Calculated properties

| formula | symmetry | system | functional | result |
|---|---|---|---|---|
| HgMgSe2 | Pmc2_1, orthorhombic | biaxial ε∥ = +1.2%, (001) plane | HSE06 | d_max from Hg to its first coordination shell 2.685 Å; relative change in the (001) interplanar spacing -0.987 % |
| CdHg7Te8 | C2/m | at 2 GPa | PBEsol | d_max from Hg to its first coordination shell 3.005 Å; ΔV/V -3.083 % |